Task: estimate the PBEsol result for NaLi2As (Fm-3m, cubic).
Answer: average volume per atom 16.2 Å^3/atom